{"formula": "Ga2InMg4", "sg": "R-3m, no. 166", "xc": "r2SCAN meta-GGA", "small-sphere absorption in water over the 400–700 nm range [μm²/μm³]": 7.0, "small-sphere absorption in water over the 700–1350 nm range [μm²/μm³]": 1.9}
{"formula": "Zr3PdAu2Al3", "sg": "P-62m", "xc": "r2SCAN meta-GGA", "small-sphere absorption in water over the 400–700 nm range [μm²/μm³]": 14, "small-sphere absorption in water over the 700–1350 nm range [μm²/μm³]": 4.5}
{"formula": "Zn4AuAg", "sg": "C2/m, no. 12", "xc": "r2SCAN meta-GGA", "small-sphere absorption in water over the 400–700 nm range [μm²/μm³]": 12, "small-sphere absorption in water over the 700–1350 nm range [μm²/μm³]": 2.5}
{"formula": "Sc3Ni2Si3", "sg": "Cmcm", "xc": "r2SCAN meta-GGA", "small-sphere absorption in water over the 400–700 nm range [μm²/μm³]": 15, "small-sphere absorption in water over the 700–1350 nm range [μm²/μm³]": 5.9}
{"formula": "Sn2IrRhMg4", "sg": "P-6m2, no. 187", "xc": "r2SCAN meta-GGA", "small-sphere absorption in water over the 400–700 nm range [μm²/μm³]": 20, "small-sphere absorption in water over the 700–1350 nm range [μm²/μm³]": 5.6}
{"formula": "CuRu4Sc5", "sg": "P4/mmm, no. 123", "xc": "r2SCAN meta-GGA", "small-sphere absorption in water over the 400–700 nm range [μm²/μm³]": 15, "small-sphere absorption in water over the 700–1350 nm range [μm²/μm³]": 8.6}
{"formula": "AgNiSb4", "sg": "P21/c, no. 14", "xc": "r2SCAN meta-GGA", "small-sphere absorption in water over the 400–700 nm range [μm²/μm³]": 11, "small-sphere absorption in water over the 700–1350 nm range [μm²/μm³]": 3.3}
{"formula": "La3Pt8Al", "sg": "R3m", "xc": "r2SCAN meta-GGA", "small-sphere absorption in water over the 400–700 nm range [μm²/μm³]": 13, "small-sphere absorption in water over the 700–1350 nm range [μm²/μm³]": 5.3}
{"formula": "NiTa4P", "sg": "P4/mcc, no. 124", "xc": "r2SCAN meta-GGA", "small-sphere absorption in water over the 400–700 nm range [μm²/μm³]": 10, "small-sphere absorption in water over the 700–1350 nm range [μm²/μm³]": 3.5}
{"formula": "LaAu6In", "sg": "Pmm2", "xc": "r2SCAN meta-GGA", "small-sphere absorption in water over the 400–700 nm range [μm²/μm³]": 24, "small-sphere absorption in water over the 700–1350 nm range [μm²/μm³]": 3.5}
{"formula": "Sn3IrBa", "sg": "I4mm, no. 107", "xc": "r2SCAN meta-GGA", "small-sphere absorption in water over the 400–700 nm range [μm²/μm³]": 18, "small-sphere absorption in water over the 700–1350 nm range [μm²/μm³]": 5.1}
{"formula": "RuZnSi4", "sg": "I4/mcm", "xc": "r2SCAN meta-GGA", "small-sphere absorption in water over the 400–700 nm range [μm²/μm³]": 6.5, "small-sphere absorption in water over the 700–1350 nm range [μm²/μm³]": 1.1}
{"formula": "Ru2LaC2", "sg": "Fddd, no. 70", "xc": "r2SCAN meta-GGA", "small-sphere absorption in water over the 400–700 nm range [μm²/μm³]": 11, "small-sphere absorption in water over the 700–1350 nm range [μm²/μm³]": 5.4}
{"formula": "Ga2CoMgLa", "sg": "P4/mmm, no. 123", "xc": "r2SCAN meta-GGA", "small-sphere absorption in water over the 400–700 nm range [μm²/μm³]": 12, "small-sphere absorption in water over the 700–1350 nm range [μm²/μm³]": 4.7}
{"formula": "NaTl-type ZnLi", "xc": "r2SCAN meta-GGA", "small-sphere absorption in water over the 400–700 nm range [μm²/μm³]": 51, "small-sphere absorption in water over the 700–1350 nm range [μm²/μm³]": 1.0}
{"formula": "Sn2Ge4Te7", "sg": "R-3m, no. 166", "xc": "r2SCAN+rVV10", "small-sphere absorption in water over the 400–700 nm range [μm²/μm³]": 8.2, "small-sphere absorption in water over the 700–1350 nm range [μm²/μm³]": 2.6}
{"formula": "Ga12AuY3", "sg": "P4/mmm, no. 123", "xc": "r2SCAN meta-GGA", "small-sphere absorption in water over the 400–700 nm range [μm²/μm³]": 8.8, "small-sphere absorption in water over the 700–1350 nm range [μm²/μm³]": 2.7}
{"formula": "La4Pt2Ga5", "sg": "P2/m", "xc": "r2SCAN meta-GGA", "small-sphere absorption in water over the 400–700 nm range [μm²/μm³]": 21, "small-sphere absorption in water over the 700–1350 nm range [μm²/μm³]": 4.9}
{"formula": "Ru2DyP2", "sg": "I4/mmm, no. 139", "xc": "r2SCAN meta-GGA", "small-sphere absorption in water over the 400–700 nm range [μm²/μm³]": 16, "small-sphere absorption in water over the 700–1350 nm range [μm²/μm³]": 5.8}
{"formula": "ScU3Sb5", "sg": "P63/mcm, no. 193", "xc": "r2SCAN+rVV10", "small-sphere absorption in water over the 400–700 nm range [μm²/μm³]": 13, "small-sphere absorption in water over the 700–1350 nm range [μm²/μm³]": 4.4}
{"formula": "Y5GeTe5", "sg": "C2/m, no. 12", "xc": "r2SCAN+rVV10", "small-sphere absorption in water over the 400–700 nm range [μm²/μm³]": 9.4, "small-sphere absorption in water over the 700–1350 nm range [μm²/μm³]": 3.9}
{"formula": "YPd2Ga", "sg": "Pnma", "xc": "r2SCAN meta-GGA", "small-sphere absorption in water over the 400–700 nm range [μm²/μm³]": 18, "small-sphere absorption in water over the 700–1350 nm range [μm²/μm³]": 5.6}
{"formula": "Sc6PN2S3", "sg": "C2/m, no. 12", "xc": "r2SCAN meta-GGA", "small-sphere absorption in water over the 400–700 nm range [μm²/μm³]": 15, "small-sphere absorption in water over the 700–1350 nm range [μm²/μm³]": 17}
{"formula": "Ga2InMgBa", "sg": "I-4m2, no. 119", "xc": "r2SCAN meta-GGA", "small-sphere absorption in water over the 400–700 nm range [μm²/μm³]": 13, "small-sphere absorption in water over the 700–1350 nm range [μm²/μm³]": 5.6}
{"formula": "Sn3NiMg", "sg": "C2/m, no. 12", "xc": "r2SCAN meta-GGA", "small-sphere absorption in water over the 400–700 nm range [μm²/μm³]": 12, "small-sphere absorption in water over the 700–1350 nm range [μm²/μm³]": 3.2}
{"formula": "In5AuLa", "sg": "P4/mmm, no. 123", "xc": "r2SCAN meta-GGA", "small-sphere absorption in water over the 400–700 nm range [μm²/μm³]": 14, "small-sphere absorption in water over the 700–1350 nm range [μm²/μm³]": 3.7}
{"formula": "Hf2Mn2Al", "sg": "P4/mbm", "xc": "r2SCAN meta-GGA", "small-sphere absorption in water over the 400–700 nm range [μm²/μm³]": 14, "small-sphere absorption in water over the 700–1350 nm range [μm²/μm³]": 4.8}
{"formula": "BaZn3P3", "sg": "Pm-3n", "xc": "r2SCAN meta-GGA", "small-sphere absorption in water over the 400–700 nm range [μm²/μm³]": 4.3, "small-sphere absorption in water over the 700–1350 nm range [μm²/μm³]": 16}
{"formula": "GaPdCaSr", "sg": "Amm2, no. 38", "xc": "r2SCAN meta-GGA", "small-sphere absorption in water over the 400–700 nm range [μm²/μm³]": 35, "small-sphere absorption in water over the 700–1350 nm range [μm²/μm³]": 7.5}
{"formula": "Al6AuPd5", "sg": "Cmmm, no. 65", "xc": "r2SCAN meta-GGA", "small-sphere absorption in water over the 400–700 nm range [μm²/μm³]": 28, "small-sphere absorption in water over the 700–1350 nm range [μm²/μm³]": 1.8}
{"formula": "In3PdCa2", "sg": "Pmm2, no. 25", "xc": "r2SCAN meta-GGA", "small-sphere absorption in water over the 400–700 nm range [μm²/μm³]": 25, "small-sphere absorption in water over the 700–1350 nm range [μm²/μm³]": 6.3}
{"formula": "ScCu2Al2", "sg": "I4/mmm", "xc": "r2SCAN meta-GGA", "small-sphere absorption in water over the 400–700 nm range [μm²/μm³]": 18, "small-sphere absorption in water over the 700–1350 nm range [μm²/μm³]": 6.0}